YFe2Al2C (P4/mmm)
functional: DFT-PBEsol
volume of the unit cell (6 atoms): 80.15 Å³
volume per atom: 13.36 Å³